DFT results

Q: What does r2SCAN+D3(BJ) give for Pb3SnGe2P6 (#157)?
A: The volume of the unit cell (12 atoms) is 338.4 Å³.

Q: What does DFT-r2SCAN give for Y4Hf2As3P3 (#8)?
A: The unit cell volume (24 atoms) is 522.6 Å³.

Q: What does HSEsol give for TaIBr4 (#59)?
A: The volume of the unit cell is 505.9 Å³ and the number of formula units Z is 2.

Task: estimate the DFT-r2SCAN result for Rb2MgClBr3 (#71).
Answer: cell volume (Z = 2) 454.0 Å³

Q: What does DFT-r2SCAN give for La6In2GaGe (F222)?
A: The unit cell volume (40 atoms) is 1208 Å³.

Q: What does BEEF-vdW give for lutetium nickel borocarbide (#139)?
A: The volume of the conventional unit cell (12 atoms) is 128.5 Å³ and the volume per atom is 10.71 Å³.

Task: estimate the DFT-r2SCAN result for YRuSi2 (yttrium ruthenium silicide) (#11).
Answer: conventional cell volume 141.1 Å³ and number of formula units Z 2

Task: estimate the SevenNet-0 (machine-learned potential) result for the Pt-Rh-Cu compound PtRhCu2 (#12).
Answer: unit cell volume (Z = 2) 109.2 Å³ and volume per atom 13.65 Å³

Task: estimate the DFT-PBE result for alpha-quartz silicon dioxide (#152).
Answer: unit cell volume (Z = 3) 120.9 Å³

Task: estimate the DFT-PBEsol result for the Ta-Mo compound Ta3Mo (#225).
Answer: volume of the unit cell (16 atoms) 271.4 Å³

Q: What does r2SCAN+rVV10 give for MgZn(CN2)2 (R-3m)?
A: The cell volume V (hexagonal axes, 24 atoms) is 254.6 Å³.

Task: estimate the r2SCAN+SOC result for Y2CuTe (yttrium copper telluride) (#160).
Answer: cell volume (hexagonal axes) 321.5 Å³, number of atoms in the cell 12 and volume per atom 26.79 Å³

Task: estimate the r2SCAN+D3(BJ) result for C12H10As2Te2 (#1).
Answer: volume of the unit cell 354.0 Å³ and number of atoms in the cell 26

Q: What does DFT-PBEsol give for Zn2VSe4 (zinc vanadium selenide) (#82)?
A: The volume of the unit cell (14 atoms) is 324.5 Å³.

Q: What does DFT-r2SCAN give for Zr2Ir6B (zirconium iridium boride) (#225)?
A: The unit cell volume (36 atoms) is 528.3 Å³ and the volume per atom is 14.68 Å³.

Q: What does GFN1-xTB (tight binding) give for InGa4PAs4 (#160)?
A: The unit cell volume (hexagonal axes, 30 atoms) is 718.4 Å³.

Task: estimate the r2SCAN+rVV10 result for vacancy-ordered double perovskite rubidium hexachlorohafnate.
Answer: volume of the unit cell (Z = 4) 1007 Å³

Task: estimate the DFT-r2SCAN result for Hg2SeS (P-4m2).
Answer: unit-cell volume 111.6 Å³ and number of formula units Z 1

Q: What does DFT-r2SCAN give for Cs3NbO8 (I-42m)?
A: The unit cell volume (24 atoms) is 458.1 Å³.

Task: estimate the DFT-HSE06 result for ZrNb3C4 (I4/mmm).
Answer: unit cell volume 183.0 Å³, number of formula units Z 2 and volume per atom 11.44 Å³

Task: estimate the DFT-PBEsol result for zinc-blende GaP (F-43m).
Answer: unit cell volume (8 atoms) 161.0 Å³ and volume per atom 20.12 Å³

Task: estimate the DFT-r2SCAN result for the Yb-Ga compound YbGa2 (#227).
Answer: cell volume (Z = 8) 464.6 Å³

Q: What does DFT-r2SCAN give for Lu3Co2Ir5B2 (Cm)?
A: The conventional cell volume is 354.2 Å³ and the number of atoms in the cell is 24.

Q: What does r2SCAN+SOC give for V4MoW3 (Fmmm)?
A: The unit-cell volume is 465.6 Å³ and the number of formula units Z is 4.

Q: What does r2SCAN+U give for BeCo23O24 (beryllium cobalt oxide) (#8)?
A: The unit cell volume (96 atoms) is 921.6 Å³.

Task: estimate the DFT-r2SCAN result for MgSb2O6 (P42/mnm).
Answer: cell volume V 202.1 Å³ and number of formula units Z 2

Q: What does PET-OMat-S (machine-learned potential) give for Al2B3N3P2 (I-4m2)?
A: The cell volume V (20 atoms) is 200.5 Å³.

Q: What does DFT-r2SCAN give for CsRb(N3)Br (P4/nmm)?
A: The unit cell volume is 319.9 Å³ and the number of formula units Z is 2.

Q: What does DFT (LDA) give for gray tin (elemental tin)?
A: The volume of the unit cell is 263.7 Å³ and the number of atoms in the cell is 8.

Q: What does r2SCAN+U give for CaV2(P2O7)2 (#2)?
A: The unit cell volume (Z = 1) is 253.3 Å³.

Q: What does DFT-PBEsol give for the Ba-Ir-Ni-Zn compound Ba2IrNiZn6 (#166)?
A: The unit-cell volume (hexagonal axes) is 625.0 Å³, the number of formula units Z is 3 and the volume per atom is 20.83 Å³.

Q: What does PET-OMat-S (machine-learned potential) give for GaB2As3 (Imm2)?
A: The volume of the conventional unit cell is 201.5 Å³ and the number of atoms in the cell is 12.